Task: estimate the GFN1-xTB (tight binding) result for NbTiMoS6 (No. 156) (remark: doubtful: it relaxed to a cell whose proportions differ from the given one's by over 8%).
Answer: cell volume (9 atoms) 150.1 Å³ and volume per atom 16.67 Å³

Task: estimate the revTPSS result for URu2Si2 (No. 139).
Answer: cell volume (10 atoms) 160.2 Å³

Task: estimate the vdW-DF3-opt2 result for AlB2N2P (No. 156).
Answer: cell volume 124.4 Å³ and number of atoms in the cell 12

Q: What does DFT-r2SCAN give for Ag2MgSiTe4 (No. 121)?
A: The cell volume (Z = 2) is 501.1 Å³.

Q: What does r²SCAN+rVV10 give for Pr2SnI2 (P-3m1)?
A: The cell volume (5 atoms) is 193.3 Å³.

Task: estimate the r²SCAN+rVV10 result for SrZrTe4 (No. 63).
Answer: cell volume (24 atoms) 791.0 Å³

Task: estimate the DFT-PBEsol result for AgHgS (No. 63).
Answer: cell volume 298.8 Å³ and number of formula units Z 4

Q: What does DFT-HSE06 give for Ti3Ir2PdGaAl2 (No. 38)?
A: The cell volume (Z = 2) is 271.8 Å³ and the volume per atom is 15.10 Å³.